Computed values

compound & space group & method & result \\
\hline
Sc2Fe3Al & P63/mmc & DFT-PBEsol & cell volume V 169.4 Å³; number of atoms in the cell 12 \\
tetragonal rubidium tantalum niobium oxide (Rb$_2$TaNbO$_6$) & P4/mmm & optB88-vdW & unit cell volume 133.6 Å³; number of atoms in the cell 10; volume per atom 13.36 Å³ \\
monoclinic Hg$_2$ZnS$_2$Se & C2 & PET-OMAD-S (machine-learned potential) & volume of the unit cell (Z = 2) 267.3 Å³ \\
HfSi2O6 & C222 & DFT-PBE & cell volume (18 atoms) 310.1 Å³ \\